Simulation summary

HfNb2H4 (I41/a) / DFT-r2SCAN / volume: 9.6 Å³ per atom
Cu5Ga3O8 (R-3m) / DFT-r2SCAN / density: 6.24 g/cm³ / energy above competing phases: 23 meV/atom / cohesive energy: 4.44 eV/atom / states at Fermi level: 0.14 per eV per atom
TaRe2P2 (Pmm2) / DFT-PBE / theoretical band gap: 0.00 eV
FeP2O4F4 (C2) / r²SCAN+U / density: 2.60 g/cm³ / energy above competing phases: 14 meV/atom